## Ba3ScRu2O9 (P-3m1)
PBEsol results
unit cell volume (15 atoms): 193.8 Å³
volume per atom: 12.92 Å³

## SnP2S6 (R3)
PBE results
unit cell volume (hexagonal axes, Z = 3): 737.1 Å³

## Mn8Ru3Pd (P4/mmm)
PBEsol results
remark: doubtful
unit-cell volume: 149.1 Å³
number of formula units Z: 1
volume per atom: 12.42 Å³

## B3N2Sb (P-4m2)
LDA results
cell volume: 111.2 Å³
number of atoms in the cell: 12
volume per atom: 9.263 Å³

## VNa2F5 (C2/c, monoclinic)
r2SCAN+U results
unit cell volume: 423.0 Å³
number of formula units Z: 4

## LaAgO2 (R-3m)
r2SCAN results
cell volume (hexagonal axes, 12 atoms): 233.3 Å³
volume per atom: 19.44 Å³

## NiTiZrSi3 (Amm2, orthorhombic)
PBEsol results
volume of the conventional unit cell: 177.2 Å³
number of formula units Z: 2

## Ga2Se2S (Cm, monoclinic)
r2SCAN+D4 results
cell volume V (20 atoms): 511.2 Å³

## MoCa3O5 (P6_3/mmc, hexagonal)
r2SCAN results
unit cell volume (Z = 2): 254.9 Å³

## Pd3GdB (Pm-3m, cubic)
r2SCAN results
unit cell volume (5 atoms): 80.05 Å³

## CdHg2Zn2Te5 (Imm2)
PBE results
volume of the unit cell (20 atoms): 672.1 Å³

## Sn2HgMgAs3P (P1, triclinic)
PBEsol0+SOC results
volume of the unit cell: 210.7 Å³
number of formula units Z: 1

## SnCdLi2S4 (Pmn2_1, orthorhombic)
r2SCAN results
unit-cell volume: 365.4 Å³
number of formula units Z: 2
volume per atom: 22.84 Å³

## Sb2S7 (P-1, triclinic)
PET-MAD-S 1.6+D3(BJ) (machine-learned potential) results
volume of the unit cell: 469.4 Å³
number of atoms in the cell: 18

## YLa3S4 (Cmmm, orthorhombic)
r2SCAN+SOC results
unit cell volume (Z = 2): 390.4 Å³
volume per atom: 24.40 Å³

## GaAlSb2 (R3m)
vdW-DF results
unit cell volume (hexagonal axes): 383.1 Å³
number of atoms in the cell: 12

## MnY20Si11 (Amm2, orthorhombic)
LDA results
volume of the conventional unit cell: 1479 Å³
number of formula units Z: 2
volume per atom: 23.11 Å³

## Zr2MgO5 (Cmcm, orthorhombic)
LAK results
cell volume V: 438.2 Å³
number of formula units Z: 4

## Sn3ZrS8 (Cm, monoclinic)
r2SCAN+D3(BJ) results
volume of the conventional unit cell (Z = 2): 553.4 Å³

## Pb4Sb6S13 (P1, triclinic)
rVV10 results
unit-cell volume (46 atoms): 1206 Å³

## AgCoSi2 (Pmc2_1, orthorhombic)
MACE-MPA-0 (machine-learned potential) results
remark: doubtful: it relaxed to a cell whose proportions differ from the given one's by over 8%
cell volume: 111.8 Å³
number of formula units Z: 2

## RhCo4Ti3 (R-3m, rhombohedral)
rMS-RPBEl results
unit cell volume (hexagonal axes, Z = 3): 302.2 Å³

## LuTlF4 (Pbcm, orthorhombic)
HSE06 results
unit cell volume (24 atoms): 466.6 Å³

## Co15Ge4Si26 (C2/m, monoclinic)
r2SCAN results
unit cell volume: 1148 Å³
number of atoms in the cell: 90

## CuRuO5 (I4/mmm)
r2SCAN+rVV10 results
cell volume V (28 atoms): 394.5 Å³

## Al6CuLa (P4/mmm, tetragonal)
PBEsol results
cell volume (Z = 1): 151.3 Å³
volume per atom: 18.91 Å³

## NbHfCS (P-6m2, hexagonal)
PET-MAD-S 1.6 (machine-learned potential) results
unit cell volume: 115.0 Å³
number of atoms in the cell: 8

## Bi2Pb2Ba (P-3m1, trigonal)
PBE+D3(BJ) results
cell volume V (Z = 1): 191.0 Å³

## SnRbCsSe3 (C2/m, monoclinic)
r2SCAN+rVV10 results
cell volume V: 899.5 Å³
number of formula units Z: 4

## Pb2Ir3La (P6/mmm, hexagonal)
optB86b-vdW results
unit cell volume: 127.8 Å³
number of formula units Z: 1

## MgNa2H4 (I4/mmm, tetragonal)
r2SCAN+rVV10 results
cell volume V: 168.6 Å³
number of atoms in the cell: 14

## Zn2NiTi (Fm-3m, cubic)
r2SCAN results
cell volume V: 209.8 Å³
number of formula units Z: 4
volume per atom: 13.11 Å³